DFT results

When Ni(111) on CdF2(111) (fluorite structure) is calculated with r2SCAN+rVV10, the spacing is 2.09 Å. We ran r2SCAN+rVV10 on AsBa4Bi2 (C2/m, no. 12) and found that its electrons per atom (filled shells, As 4s) is 1.8, its band centre from the valence band top (filled shells, As 4s) is -9.61 eV, its electrons per atom (filled shells, As 4p) is 4.9 and its band centre from the valence band top (filled shells, As 4p) is -1.70 eV. We ran r2SCAN+rVV10 on P6_3/m Nb3S4 (10-10) on an I4mm Pb2ZrTiO6 (100) [perovskite (110)] substrate and found that its shortest distance across is 1.95 Å. We ran r2SCAN shifted to the HSE06 gap on BiLiSe2 (R-3m, no. 166) and found that its refractive index at long wavelengths is 3.38, its electronic permittivity is 11.4, its refractive index at 589 nm is 4.11, its birefringence at long wavelengths is 0.121, its birefringence at 589 nm is 0.333 and its onset of direct absorption at 1 per μm is 2.02 eV. When AgAu5Zn2 (Pbam, no. 55) is calculated with r2SCAN, the states at the Fermi level is 0.28 per eV per atom. When As2KPa (R-3m, no. 166) is calculated with r2SCAN+rVV10, the rms displacement at 298 K (K, c) is 0.117 Å, the rms displacement at 298 K (K, perpendicular to c) is 0.136 Å, the rms displacement at 298 K (Pa, c) is 0.100 Å, the rms displacement at 298 K (Pa, perpendicular to c) is 0.073 Å, the rms displacement at 298 K (As, c) is 0.101 Å and the rms displacement at 298 K (As, perpendicular to c) is 0.091 Å. We ran r2SCAN on Co2CrMo (P4/mmm, no. 123) and found that its elastic constant (C11) is 227 GPa, its elastic constant (C12) is 107 GPa, its elastic constant (C13) is 156 GPa, its elastic constant (C33) is 339 GPa, its elastic constant (C44) is 162 GPa and its elastic constant (C66) is 119 GPa. We ran r2SCAN on C2CsCu (P4_2/mmc, no. 131) (+0.75% uniaxial strain along [110]) and found that its lowest optical phonon at the zone centre (negative if imaginary) is 29.22 cm⁻¹, its mean electronic relative permittivity is 3.523 and its long-wavelength refractive index (mean over directions) is 1.877. When Pd3Se5Te (R3, no. 146) is calculated with HSE06+D3(BJ), the theoretical band gap is 0.00 eV. We ran r2SCAN+rVV10 on Sr2SeS (R-3m) (remark: without LO-TO splitting) and found that its top optical phonon is 216 cm⁻¹. We ran r2SCAN+rVV10 on Pm-3m SrMnO3(100) on I41/amd TiO2(112) and found that its work of separation is 2.02 J/m², its shortest distance across is 1.80 Å and its interface dipole is -0.25 eV. We ran MACE-MPA-0 (machine-learned potential) on Cd4Mg2S5Se (Pmm2, no. 25) and found that its energy of formation is -0.78 eV per atom.